At the DFT (r2SCAN) level, Ni2Si (Cmcm) shows a lightness (L*) of 79, a redness (a*) of 2, a CIELAB b* of 9 and a CIE 1976 a,b chroma of 9.

According to DFT (r2SCAN), La2TiRh4Si3 (P-4m2) has an average volume per atom of 17.9 A^3/atom.

At the r²SCAN+rVV10 level, RhBi2 (P-1) shows an elastic stiffness constant C44 of 36.2 GPa, an elastic stiffness constant C55 of 15.0 GPa, an elastic stiffness constant C66 of 17.1 GPa, an elastic stiffness constant C14 of 5.0 GPa, an elastic stiffness constant C15 of -0.7 GPa and an elastic stiffness constant C16 of 1.9 GPa.

According to DFT (r2SCAN), Cu2S (Pn-3m) has a nearest-neighbour bond length d(Cu–S) of 2.12 Å.

At the DFT (r2SCAN) level, Nb2In5 (P4/mbm) shows a formation energy from the elements of -0.14 eV per atom.

At the DFT (r2SCAN) level, AgTaS3 (Cmcm) shows a one-dimensional rms displacement of Ag atoms at 0 K of 0.057 Å, a one-dimensional rms displacement of Ta atoms at 0 K of 0.028 Å and a one-dimensional rms displacement of S atoms at 0 K of 0.046 Å.

At the r²SCAN+rVV10 level, Y8GeAs3Te4 (R-3m) shows a B0 of 73 GPa.

According to hybrid DFT (HSE06), ZnTe (P6422) (-1% biaxial strain in the (10-10) plane) has a c lattice constant of 9.628 Å, a density of 6.216 g cm⁻³, a mean nearest-neighbor separation of 2.682 Å, a shortest Zn nearest-neighbour distance of 2.678 Å, a d_max from Zn to its first coordination shell of 2.691 Å and an out-of-plane strain normal to (10-10) of 0.749 %. In the lab, unstrained ZnTe (cubic, F-43m) shows a density of 5.636 g/cm³ (single crystal, 298 K).

According to DD-RSH-CAM, an In antisite on the Y site in YIn3S6 (P2_1/m) has a (2+/0) charge transition level above the VBM of 0.91 eV, a (2+/0) charge transition level below the CBM of 1.25 eV, an acceptor ionization energy (0/−) of 1.57 eV, a (0/−) charge transition level below the CBM of 0.59 eV, a (−/2−) charge transition level above the VBM of 1.77 eV and a (−/2−) charge transition level below the CBM of 0.39 eV.

At the r²SCAN+rVV10 with HSE06 band edges level, F-43m GaAs(100) on C2/m Al2O3(100) shows a valence band offset of GaAs with respect to Al2O3 of 4.02 eV and a conduction band offset of GaAs with respect to Al2O3 of -1.31 eV. Measurements on the interface of GaAs with Al2O3 find a valence band offset of 3.67 eV (GaAs's edge is the higher, film, HR-XPS core-level) and a conduction band offset of 2.09 eV (Al2O3's edge is the higher, (100) face, ALD film on S-passivated n-GaAs, XPS and energy loss).

According to DFT (r2SCAN), Ta5Mo4Co (P4/mmm) has a density of states at the Fermi energy including spin-orbit interaction of 0.65 per eV per atom.

At the r²SCAN with HSE06 band edges level, Tb on Cu's site in Tb3CuSnS7 (P63) (in the growth that favours it most) shows a formation energy E_f of the defect with charge +2 for a Fermi level at the top of the valence band of -0.36 eV and a formation energy E_f of the defect with charge 0 for a Fermi level at the top of the valence band of 3.50 eV.

At the DFT (r2SCAN) level, Ba2Ca2Cu3HgO8 (P4/mmm) (at 600 K) shows a κL of 2.0 W m⁻¹ K⁻¹, a κL (isotopically pure) of 2.0 W m⁻¹ K⁻¹, a lattice contribution to the thermal conductivity with 100 nm grains of 1.8 W m⁻¹ K⁻¹, a lattice thermal diffusivity αL of 0.74 mm²/s, a constant-volume volumetric heat capacity ρc_v of 2.67 MJ/(m³ K) and a heat-capacity-weighted anharmonic phonon linewidth as a percentage of frequency of 7.2.

According to DFT (r2SCAN), Cr3Pt5 (P4/mmm) (on the lattice of V3Pt5) has a net magnetization of 1.13 Bohr magnetons per atom.

According to r²SCAN+rVV10, AuAsSe (Pca21) (at 600 K) has a third-order force as a percentage of the second-order force for classical thermal displacements of 24, a % of heat-carrying phonon scattering from 4ph processes of 18 and a tunnelling contribution as a percentage of thermal conductivity of 2.

At the PET-MAD-S 1.6 (machine-learned potential) level, a N dopant on a S site in galena (PbS) (1 in 16) shows a substitutional energy of 3.10 eV.